tetragonal Cs$_{2}$Na$_{4}$Co$_{2}$O$_{5}$ [P4$_{2}$/mnm] | r2SCAN+rVV10 | net moment: 0.00 μB/formula unit
infinite-layer CaFeO$_{2}$ [P4/mmm] | PBE (remark: other calculations of this phase find no net moment) | net magnetic moment per f.u.: 2.84 Bohr magnetons
orthorhombic copper metasilicate [Pmma] | r2SCAN+U | net moment: 0.00 μB/formula unit
hexagonal TiCoGe [P$\bar{6}$2m] | r2SCAN | magnetic moment: 0.47 μB/formula unit
monoclinic Mg$_{2}$In$_{2}$Te$_{5}$ [P2$_{1}$] | PBE | net moment per formula unit: 0.00 μB
monoclinic YV$_{3}$ZnO$_{8}$ [Cc] | PBE+U (remark: another spin order may be lower) | net moment per formula unit: 4.00 μB
AuVS2 [P-6m2] | PBE | net magnetic moment: 0.00 μB per formula unit
triclinic Hf$_{5}$Nb$_{2}$N$_{7}$ [P$\bar{1}$] | r2SCAN | magnetic moment: 0.00 μB/formula unit